| Crystal | Space group | System | Theory | Result |
|---|---|---|---|---|
| Cu₈In₄Al₄AsTe₁₅ | P1, No. 1 | - | HSEsol | heat of formation -0.41 eV atom⁻¹ |
| BaGeTeO₆ | P3̄1c, No. 163 | at 600 K | r2SCAN meta-GGA | median mean free path Λ of thermal energy carriers 11 nm; median phonon group velocity (heat-carrying modes) 2.7 km s⁻¹; thermal-conductivity-weighted median phonon lifetime 5.1 ps |
| C4H14O8P2Zn | C2/c | - | r2SCAN+rVV10 | dE_g/dP 103 meV/GPa; computed derivative of the band gap with respect to ln V -1.66 eV; computed hydrostatic deformation potential of the lowest direct gap (dE/d ln V) -1.67 eV; bulk modulus under hydrostatic loading 16.1 GPa |
| YCuZnSi₂ | I4̄m2, No. 119 | - | r2SCAN meta-GGA | CIELAB lightness L* 76; CIELAB a* 2; b* -1; CIE 1976 a,b chroma 2 |